{"compound": "La2AlWN5", "space_group": "P1", "method": "the learned potential PET-MAD, at its own relaxed structure and not DFT's", "volume in a learned potential, at its own relaxed structure [Å³ per atom]": 15.06, "formation energy in a learned potential, at its own relaxed structures [eV per atom]": -1.326, "energy above rivals in a learned potential, at its own relaxed structures [meV per atom]": 135}